Computed values

Task: estimate the r²SCAN result for Dy2Cu2In in P4/mbm.
Answer: energy above hull 0.0 meV/atom, states at Fermi level 0.74 per eV per atom, unenhanced Sommerfeld coefficient 8.75 mJ/(mol K²) and density 9.08 g/cm³

Task: estimate the r²SCAN result for Ti3NbFe in C2/m.
Answer: energy above hull 92 meV/atom, cohesive energy 5.03 eV/atom, states at Fermi level 0.76 per eV per atom, unenhanced Sommerfeld coefficient 8.95 mJ/(mol K²) and density 6.05 g/cm³

Task: estimate the r²SCAN result for Sr3Ir2Ge2 in Pbcm.
Answer: energy above hull 0.0 meV/atom, cohesive energy 4.55 eV/atom, states at Fermi level 0.41 per eV per atom, unenhanced Sommerfeld coefficient 6.72 mJ/(mol K²), density 7.78 g/cm³ and formation energy with spin-orbit coupling -0.619 eV/atom

Task: estimate the r²SCAN result for Ti3TaGa2C2 in P3m1.
Answer: energy above hull 8 meV/atom, cohesive energy 6.17 eV/atom, states at Fermi level 0.37 per eV per atom, unenhanced Sommerfeld coefficient 6.96 mJ/(mol K²), density 7.39 g/cm³ and formation energy with spin-orbit coupling -0.809 eV/atom

Task: estimate the r²SCAN result for Y2Ni4InSn3 in P-4m2.
Answer: energy above hull 35 meV/atom, cohesive energy 4.39 eV/atom, states at Fermi level 0.60 per eV per atom, unenhanced Sommerfeld coefficient 14.1 mJ/(mol K²), density 7.69 g/cm³ and formation energy with spin-orbit coupling -0.487 eV/atom

Task: estimate the r²SCAN result for SrMg4Pt2 in P42/mnm.
Answer: energy above hull 9 meV/atom, cohesive energy 3.54 eV/atom, states at Fermi level 0.40 per eV per atom, unenhanced Sommerfeld coefficient 6.65 mJ/(mol K²), density 6.39 g/cm³ and formation energy with spin-orbit coupling -0.662 eV/atom

Q: What does r²SCAN give for Cu5Si in Amm2?
A: The energy above hull is 66 meV/atom, the cohesive energy is 4.02 eV/atom, the states at Fermi level is 0.26 per eV per atom, the unenhanced Sommerfeld coefficient is 3.60 mJ/(mol K²) and the density is 8.25 g/cm³.
Measurements on Cu5Si (cubic, P4332) find a density of 7.9 g/cm³.

Q: What does r²SCAN give for Y3MgC in Pm-3m?
A: The energy above hull is 0.0 meV/atom, the cohesive energy is 4.64 eV/atom, the states at Fermi level is 0.41 per eV per atom, the unenhanced Sommerfeld coefficient is 4.80 mJ/(mol K²) and the density is 4.05 g/cm³.

Task: estimate the r²SCAN result for Mg4MnTa3N8 in R-3m.
Answer: energy above hull 64 meV/atom, cohesive energy 5.70 eV/atom, states at Fermi level 0.30 per eV per atom, unenhanced Sommerfeld coefficient 11.4 mJ/(mol K²), density 8.06 g/cm³ and formation energy with spin-orbit coupling -1.185 eV/atom

Task: estimate the r²SCAN result for CaPd2Bi2 in P21/m.
Answer: energy above hull 60 meV/atom, cohesive energy 3.52 eV/atom, states at Fermi level 0.47 per eV per atom, unenhanced Sommerfeld coefficient 5.50 mJ/(mol K²), density 8.98 g/cm³ and formation energy with spin-orbit coupling -0.510 eV/atom

Task: estimate the r²SCAN result for LuNiPb in P-62m.
Answer: energy above hull 5 meV/atom, cohesive energy 4.37 eV/atom, states at Fermi level 0.34 per eV per atom, unenhanced Sommerfeld coefficient 2.43 mJ/(mol K²), density 12.34 g/cm³ and formation energy with spin-orbit coupling -0.446 eV/atom

Q: What does r²SCAN give for Hf3Pd2PtGa3 in P-6?
A: The energy above hull is 0.0 meV/atom, the cohesive energy is 5.47 eV/atom, the states at Fermi level is 0.36 per eV per atom, the unenhanced Sommerfeld coefficient is 7.74 mJ/(mol K²), the density is 12.44 g/cm³ and the formation energy with spin-orbit coupling is -0.859 eV/atom.

Q: What does r2SCAN+rVV10 give for PuI2 in P63mc?
A: The energy above hull is 26 meV/atom, the cohesive energy is 3.58 eV/atom, the states at Fermi level is 0.62 per eV per atom, the unenhanced Sommerfeld coefficient is 4.41 mJ/(mol K²), the density is 7.15 g/cm³ and the formation energy with spin-orbit coupling is -1.298 eV/atom.

Task: estimate the r²SCAN result for PuNi2GeH in Cmcm.
Answer: energy above hull 11 meV/atom, cohesive energy 4.24 eV/atom, states at Fermi level 0.56 per eV per atom, unenhanced Sommerfeld coefficient 6.55 mJ/(mol K²), density 10.79 g/cm³ and formation energy with spin-orbit coupling -0.487 eV/atom

Task: estimate the r²SCAN result for Sr4PdIn in C2/c.
Answer: energy above hull 63 meV/atom, cohesive energy 2.68 eV/atom, states at Fermi level 0.61 per eV per atom, unenhanced Sommerfeld coefficient 8.58 mJ/(mol K²) and density 4.11 g/cm³

Task: estimate the r²SCAN result for Y2CoIrGa in Imm2.
Answer: energy above hull 51 meV/atom, cohesive energy 5.22 eV/atom, states at Fermi level 0.54 per eV per atom, unenhanced Sommerfeld coefficient 6.35 mJ/(mol K²), density 8.55 g/cm³ and formation energy with spin-orbit coupling -0.634 eV/atom